Simulation summary

formula & symmetry & system & method & remark & ΔH_f [eV atom⁻¹] \\
\hline
ZrMoN2 & Pnma & - & DFT-HSE06 & - & -1.2 \\
IrAlGe & F-43m & - & DFT-r2SCAN & - & -0.5 \\
PtAg3 & P4/mmm & - & DFT-HSE06 & - & 0.0 \\
ZnSn2Sb2 & Imma & - & r²SCAN+rVV10 & - & 0.0 \\
ZrCu4Mg & F-43m & - & SCAN & doubtful: it includes the strain energy of another functional's geometry & -0.2 \\
MgMnN2 & Pna21 & no spin & DFT-r2SCAN & - & -0.5 \\
Pd2RhTe6 & C2/m & - & r²SCAN+rVV10 & - & -0.3 \\
SnGe3S4Se4 & P222 & - & rVV10 & - & -0.3 \\
Mn2Ga3 & P4/m & - & DFT-r2SCAN & - & -0.2 \\
RhTi2Se4 & C2/m & - & DFT-r2SCAN & - & -1.1 \\
TlIn2NpI6 & R3 & - & r²SCAN+U & - & -0.9 \\
La2Ag3Au2 & C2/m & - & DFT-r2SCAN & - & -0.5 \\
Rb2Al(IO3)6 & R-3 & - & DFT-r2SCAN & - & -0.8 \\
AmBi & R-3m & - & DFT (LDA) & - & -0.6 \\
LaNi5Si3 & Cmcm & - & DFT-r2SCAN & - & -0.7 \\
CdCr2S3 & Cc & - & DFT-r2SCAN & - & -0.7 \\
Ni7Al3 & C2/m & - & DFT-r2SCAN & - & -0.5 \\
YScTi & I4mm & - & RPA@r²SCAN & doubtful: it includes the strain energy of another functional's geometry & 0.2 \\
La3CoSb & Pnma & - & r²SCAN+rVV10 & - & -0.7 \\
Hf5VSi4 & P4/m & - & DFT-r2SCAN & - & -0.8 \\
NiPtBi2 & P-3m1 & - & DFT-HSE06 & - & -0.2 \\
InGa4P2Bi3 & I-4m2 & - & DFT (LDA) & doubtful: it includes the strain energy of another functional's geometry & 0.0 \\
U3O6S2 & Amm2 & - & r²SCAN+U & - & -2.8 \\
Ga3AlPSb3 & Cm & - & DFT-r2SCAN & - & -0.3 \\
Ti3WC4 & I4/mmm & - & DFT-r2SCAN & - & -0.8 \\
LaSc2NiRh2Sn3 & Amm2 & - & DFT-r2SCAN & - & -0.8 \\
FeCoNi2 & I4/mmm & - & DFT-r2SCAN & - & -0.1 \\
Ru2RhGa3 & P4/mmm & - & DFT-r2SCAN & - & -0.5 \\
In4AsP3 & P-43m & - & DFT-HSE06 & - & -0.3 \\
Zr5Bi2 & C2/c & - & DFT-r2SCAN & - & -0.3 \\
In2Al4Sb3As3 & P3m1 & - & DFT-r2SCAN & - & -0.3 \\
Ag2FeSbC2O4F12 & Cm & - & r²SCAN+rVV10 & - & -1.9 \\